{"formula": "Fe1 Ta3 Zr2", "sg": "R3̄m", "xc": "r2SCAN", "magnitude of CQ(Ta) [MHz]": 559, "max. NQR freq. (Ta) [MHz]": 109, "electric field gradient Vzz at Fe [×10²¹ V/m²]": -1.69, "Fe-site field-gradient asymmetry parameter": 0.00}